poitevinite (CuSO4·H2O)
functional: r2SCAN meta-GGA
heat capacity at constant volume (50 K): 22.5 J/(mol K)
heat capacity at constant volume (100 K): 54.9 J/(mol K)
heat capacity at constant volume (200 K): 99.9 J/(mol K)
heat capacity at constant volume (298 K): 128.7 J/(mol K)
heat capacity at constant volume (600 K): 174.6 J/(mol K)
heat capacity at constant volume (1000 K): 196.2 J/(mol K)
measured: heat capacity 134 J/(mol K) for CuSO4(H2O)

tetragonal BiIn2Sb (space group I-42d)
functional: r²SCAN+rVV10
heat capacity at constant volume (50 K): 51.2 J/(mol K)
heat capacity at constant volume (100 K): 80.0 J/(mol K)
heat capacity at constant volume (200 K): 94.0 J/(mol K)
heat capacity at constant volume (298 K): 97.2 J/(mol K)
heat capacity at constant volume (600 K): 99.2 J/(mol K)
heat capacity at constant volume (1000 K): 99.6 J/(mol K)

monoclinic silicon dioxide (SiO2) (space group P21/c)
functional: r2SCAN meta-GGA
heat capacity at constant volume (50 K): 6.9 J/(mol K)
heat capacity at constant volume (100 K): 16.2 J/(mol K)
heat capacity at constant volume (200 K): 32.7 J/(mol K)
heat capacity at constant volume (298 K): 44.1 J/(mol K)
heat capacity at constant volume (600 K): 62.1 J/(mol K)
heat capacity at constant volume (1000 K): 69.6 J/(mol K)
measured: SiO2 (amorphous, fused quartz): heat capacity 45 J/(mol K)

tetragonal Ag2La2O2TeSe (space group P4mm)
functional: r2SCAN meta-GGA
heat capacity at constant volume (50 K): 80.0 J/(mol K)
heat capacity at constant volume (100 K): 132.8 J/(mol K)
heat capacity at constant volume (200 K): 172.0 J/(mol K)
heat capacity at constant volume (298 K): 184.8 J/(mol K)
heat capacity at constant volume (600 K): 196.0 J/(mol K)
heat capacity at constant volume (1000 K): 198.4 J/(mol K)

rhombohedral PtMgO3 (space group R3c)
functional: r2SCAN meta-GGA
heat capacity at constant volume (50 K): 8.5 J/(mol K)
heat capacity at constant volume (100 K): 27.5 J/(mol K)
heat capacity at constant volume (200 K): 66.0 J/(mol K)
heat capacity at constant volume (298 K): 89.5 J/(mol K)
heat capacity at constant volume (600 K): 114.0 J/(mol K)
heat capacity at constant volume (1000 K): 120.5 J/(mol K)

chalcopyrite copper iron sulfide (CuFeS2)
functional: r2SCAN meta-GGA
heat capacity at constant volume (50 K): 24.8 J/(mol K)
heat capacity at constant volume (100 K): 51.6 J/(mol K)
heat capacity at constant volume (200 K): 80.0 J/(mol K)
heat capacity at constant volume (298 K): 89.6 J/(mol K)
heat capacity at constant volume (600 K): 97.2 J/(mol K)
heat capacity at constant volume (1000 K): 98.8 J/(mol K)
measured: heat capacity 100 J/(mol K) (chalcopyrite, 292 to 323 K)

orthorhombic CuGdO3 (space group Pnma)
functional: r2SCAN meta-GGA
heat capacity at constant volume (50 K): 15.5 J/(mol K)
heat capacity at constant volume (100 K): 41.0 J/(mol K)
heat capacity at constant volume (200 K): 79.0 J/(mol K)
heat capacity at constant volume (298 K): 98.5 J/(mol K)
heat capacity at constant volume (600 K): 117.0 J/(mol K)
heat capacity at constant volume (1000 K): 122.0 J/(mol K)

orthorhombic Nb4B3C2 (space group Cmcm)
functional: r2SCAN meta-GGA
heat capacity at constant volume (50 K): 13.5 J/(mol K)
heat capacity at constant volume (100 K): 53.1 J/(mol K)
heat capacity at constant volume (200 K): 116.1 J/(mol K)
heat capacity at constant volume (298 K): 156.6 J/(mol K)
heat capacity at constant volume (600 K): 202.5 J/(mol K)
heat capacity at constant volume (1000 K): 216.0 J/(mol K)

orthorhombic barium monogermanide (BaGe) (space group Cmcm)
functional: r2SCAN meta-GGA
heat capacity at constant volume (50 K): 27.0 J/(mol K)
heat capacity at constant volume (100 K): 41.6 J/(mol K)
heat capacity at constant volume (200 K): 47.6 J/(mol K)
heat capacity at constant volume (298 K): 48.8 J/(mol K)
heat capacity at constant volume (600 K): 49.6 J/(mol K)
heat capacity at constant volume (1000 K): 49.8 J/(mol K)

trigonal PtLaSbO6 (space group P312)
functional: r2SCAN meta-GGA
heat capacity at constant volume (50 K): 29.7 J/(mol K)
heat capacity at constant volume (100 K): 70.2 J/(mol K)
heat capacity at constant volume (200 K): 131.4 J/(mol K)
heat capacity at constant volume (298 K): 168.3 J/(mol K)
heat capacity at constant volume (600 K): 207.0 J/(mol K)
heat capacity at constant volume (1000 K): 217.8 J/(mol K)

orthorhombic PdBaO2 (space group Cmcm)
functional: r2SCAN meta-GGA
heat capacity at constant volume (50 K): 23.2 J/(mol K)
heat capacity at constant volume (100 K): 46.4 J/(mol K)
heat capacity at constant volume (200 K): 71.6 J/(mol K)
heat capacity at constant volume (298 K): 84.0 J/(mol K)
heat capacity at constant volume (600 K): 95.2 J/(mol K)
heat capacity at constant volume (1000 K): 98.0 J/(mol K)

tetragonal Be2GeSiN4 (space group I-4)
functional: r2SCAN meta-GGA
heat capacity at constant volume (50 K): 3.2 J/(mol K)
heat capacity at constant volume (100 K): 19.2 J/(mol K)
heat capacity at constant volume (200 K): 64.8 J/(mol K)
heat capacity at constant volume (298 K): 108.0 J/(mol K)
heat capacity at constant volume (600 K): 167.2 J/(mol K)
heat capacity at constant volume (1000 K): 186.4 J/(mol K)

rhombohedral yttrium(III) iodide (YI3) (space group R-3)
functional: r²SCAN+rVV10
heat capacity at constant volume (50 K): 60.0 J/(mol K)
heat capacity at constant volume (100 K): 84.4 J/(mol K)
heat capacity at constant volume (200 K): 95.2 J/(mol K)
heat capacity at constant volume (298 K): 97.6 J/(mol K)
heat capacity at constant volume (600 K): 99.2 J/(mol K)
heat capacity at constant volume (1000 K): 99.6 J/(mol K)
measured: heat capacity 96 J/(mol K) (298 K)

Sc2CrTeO8 (space group Cmmm)
functional: r2SCAN meta-GGA
heat capacity at constant volume (50 K): 18 J/(mol K)
heat capacity at constant volume (100 K): 72 J/(mol K)
heat capacity at constant volume (200 K): 167 J/(mol K)
heat capacity at constant volume (298 K): 220 J/(mol K)
heat capacity at constant volume (600 K): 275 J/(mol K)
heat capacity at constant volume (1000 K): 290 J/(mol K)

Ba3Ga(BO3)3 (space group R-3)
functional: r2SCAN meta-GGA
heat capacity at constant volume (50 K): 53 J/(mol K)
heat capacity at constant volume (100 K): 131 J/(mol K)
heat capacity at constant volume (200 K): 222 J/(mol K)
heat capacity at constant volume (298 K): 274 J/(mol K)
heat capacity at constant volume (600 K): 347 J/(mol K)
heat capacity at constant volume (1000 K): 378 J/(mol K)

tetragonal ZnRb2GeSe4 (space group I-42m)
functional: r²SCAN+rVV10
heat capacity at constant volume (50 K): 88.0 J/(mol K)
heat capacity at constant volume (100 K): 147.2 J/(mol K)
heat capacity at constant volume (200 K): 182.4 J/(mol K)
heat capacity at constant volume (298 K): 191.2 J/(mol K)
heat capacity at constant volume (600 K): 197.6 J/(mol K)
heat capacity at constant volume (1000 K): 198.4 J/(mol K)

NdTiO3 (space group Pnma)
functional: r²SCAN+U
heat capacity at constant volume (50 K): 14.5 J/(mol K)
heat capacity at constant volume (100 K): 40.5 J/(mol K)
heat capacity at constant volume (200 K): 81.0 J/(mol K)
heat capacity at constant volume (298 K): 100.0 J/(mol K)
heat capacity at constant volume (600 K): 117.5 J/(mol K)
heat capacity at constant volume (1000 K): 122.0 J/(mol K)

rhombohedral HfSr4O6 (space group R-3c)
functional: r2SCAN meta-GGA
heat capacity at constant volume (50 K): 54 J/(mol K)
heat capacity at constant volume (100 K): 124 J/(mol K)
heat capacity at constant volume (200 K): 202 J/(mol K)
heat capacity at constant volume (298 K): 235 J/(mol K)
heat capacity at constant volume (600 K): 263 J/(mol K)
heat capacity at constant volume (1000 K): 271 J/(mol K)

monoclinic RuNiLa2O6 (space group P21/c)
functional: r²SCAN+U
heat capacity at constant volume (50 K): 35 J/(mol K)
heat capacity at constant volume (100 K): 92 J/(mol K)
heat capacity at constant volume (200 K): 169 J/(mol K)
heat capacity at constant volume (298 K): 205 J/(mol K)
heat capacity at constant volume (600 K): 236 J/(mol K)
heat capacity at constant volume (1000 K): 245 J/(mol K)

cubic BiGa4As3 (space group P-43m)
functional: r²SCAN+rVV10
heat capacity at constant volume (50 K): 64.0 J/(mol K)
heat capacity at constant volume (100 K): 127.2 J/(mol K)
heat capacity at constant volume (200 K): 175.2 J/(mol K)
heat capacity at constant volume (298 K): 188.0 J/(mol K)
heat capacity at constant volume (600 K): 196.8 J/(mol K)
heat capacity at constant volume (1000 K): 198.4 J/(mol K)

cubic SnIrMnTi (space group F-43m)
functional: r2SCAN meta-GGA
heat capacity at constant volume (50 K): 32.4 J/(mol K)
heat capacity at constant volume (100 K): 66.8 J/(mol K)
heat capacity at constant volume (200 K): 89.2 J/(mol K)
heat capacity at constant volume (298 K): 94.8 J/(mol K)
heat capacity at constant volume (600 K): 98.4 J/(mol K)
heat capacity at constant volume (1000 K): 99.2 J/(mol K)

triclinic Ag2F5 (space group P-1)
functional: r2SCAN meta-GGA
heat capacity at constant volume (50 K): 43.4 J/(mol K)
heat capacity at constant volume (100 K): 86.8 J/(mol K)
heat capacity at constant volume (200 K): 132.3 J/(mol K)
heat capacity at constant volume (298 K): 151.2 J/(mol K)
heat capacity at constant volume (600 K): 168.0 J/(mol K)
heat capacity at constant volume (1000 K): 172.2 J/(mol K)

V2O3 (space group Iba2)
functional: r²SCAN+U
heat capacity at constant volume (50 K): 5.5 J/(mol K)
heat capacity at constant volume (100 K): 25.5 J/(mol K)
heat capacity at constant volume (200 K): 68.5 J/(mol K)
heat capacity at constant volume (298 K): 92.5 J/(mol K)
heat capacity at constant volume (600 K): 115.0 J/(mol K)
heat capacity at constant volume (1000 K): 121.0 J/(mol K)
measured: V2O3 (R-3c): heat capacity 103.3 J/(mol K) (298 K)

monoclinic Ga2Ag2GeO6 (space group C2/m)
functional: r2SCAN meta-GGA
heat capacity at constant volume (50 K): 40 J/(mol K)
heat capacity at constant volume (100 K): 87 J/(mol K)
heat capacity at constant volume (200 K): 164 J/(mol K)
heat capacity at constant volume (298 K): 209 J/(mol K)
heat capacity at constant volume (600 K): 254 J/(mol K)
heat capacity at constant volume (1000 K): 267 J/(mol K)